First-principles data

CuAgBa2 (R3m, No. 160) | MACE-MPA-0 (machine-learned potential) | lowest optical phonon at the zone centre (negative if imaginary) 49.81 cm⁻¹
Cs4Zn2SnSi (Amm2) | PET-OMat-S (machine-learned potential) | lowest optical phonon at the zone centre (negative if imaginary) 31.78 cm⁻¹
Ga2In2AsSbP2 (Pm, No. 6), 0.5 GPa | HSE06 hybrid DFT | lowest optical phonon at the zone centre (negative if imaginary) 49.18 cm⁻¹
Ge3C (R3m, No. 160) | GFN1-xTB (tight binding) | lowest optical phonon at the zone centre (negative if imaginary) 62.94 cm⁻¹
Co4Ca2B4ON (Cmmm, No. 65) | CHGNet 0.3.0 (machine-learned potential) | lowest optical phonon at the zone centre (negative if imaginary) -108.2 cm⁻¹
In3NAs2 (P3m1) | DFT (PBEsol) | lowest optical phonon at the zone centre (negative if imaginary) 26.36 cm⁻¹
TeSe3O8 (Ama2), -3% uniaxial strain along [010], other dimensions held | HSE06+D3(BJ) | lowest optical phonon at the zone centre (negative if imaginary) 26.74 cm⁻¹
bismuth(III) phosphate (BiPO4) (Cmcm, No. 63) | r2SCAN meta-GGA | lowest optical phonon at the zone centre (negative if imaginary) -39.76 cm⁻¹ | mean electronic relative permittivity 3.932 | long-wavelength refractive index (mean over directions) 1.983
MnRu2Bi (Fm-3m) | HSE06 hybrid DFT | lowest optical phonon at the zone centre (negative if imaginary) 174.6 cm⁻¹
GaIn3Sb2As6 (P3m1, No. 156), same cell size and shape as In3GaAl2As6 | DFT (PBEsol) | lowest optical phonon at the zone centre (negative if imaginary) -47.95 cm⁻¹
platinum digermanide (PtGe2) (Pnnm, No. 58) | PET-OMat-S (machine-learned potential) | lowest optical phonon at the zone centre (negative if imaginary) 62.62 cm⁻¹
SrCoO6I (P312), on the lattice of SrRhO6I | BLYP | lowest optical phonon at the zone centre (negative if imaginary) 103.9 cm⁻¹
Fe3V (Pm-3m, No. 221), under uniaxial strain of +0.5% in the [111] direction | r2SCAN meta-GGA (remark: doubtful) | lowest optical phonon at the zone centre (negative if imaginary) 177.9 cm⁻¹
HgCd2SeTe2 (Cm, No. 8) | DFT (PBEsol) | lowest optical phonon at the zone centre (negative if imaginary) 26.82 cm⁻¹ | mean lattice thermal conductivity at 300 K 1.845 W/(m K) | mean lattice thermal conductivity at 300 K with a single isotope of each element 1.853 W/(m K)
Sb4Al3PAs6 (R3m, No. 160) | DFT (PBEsol) (remark: doubtful: it relaxed to a cell whose proportions differ from the given one's by over 8%) | lowest optical phonon at the zone centre (negative if imaginary) -26.65 cm⁻¹
VMgO3 (Cmcm, No. 63), ε_biax = +1.6% in the (100) plane | PET-OMat-S (machine-learned potential) | lowest optical phonon at the zone centre (negative if imaginary) 103.1 cm⁻¹
FeMnSe2 (P-4m2, No. 115), same cell size and shape as MnFeS2 | rVV10 (remark: doubtful) | lowest optical phonon at the zone centre (negative if imaginary) 116.7 cm⁻¹
Ga3InP2Sb2 (P-4m2, No. 115), ε_biax = -2% in the (001) plane | r2SCAN meta-GGA | lowest optical phonon at the zone centre (negative if imaginary) 50.95 cm⁻¹
SbS2 (C2/m, No. 12) | rVV10 | lowest optical phonon at the zone centre (negative if imaginary) 12.00 cm⁻¹
CsLi2As (R-3m) | PET-MAD-S 1.6 (machine-learned potential) | lowest optical phonon at the zone centre (negative if imaginary) 37.19 cm⁻¹
HfZnN2 (R-3m, No. 166) | AM05 | lowest optical phonon at the zone centre (negative if imaginary) 88.77 cm⁻¹
Cr2Fe (Cmcm) | MACE-MPA-0 (machine-learned potential) | lowest optical phonon at the zone centre (negative if imaginary) 112.1 cm⁻¹
GaAlSSe2 (Cc) | PET-OMAD-S (machine-learned potential) | lowest optical phonon at the zone centre (negative if imaginary) 58.68 cm⁻¹
SnSr6SiNF (F-43m, No. 216) | SevenNet-0+D3(BJ) (machine-learned potential) | lowest optical phonon at the zone centre (negative if imaginary) -34.65 cm⁻¹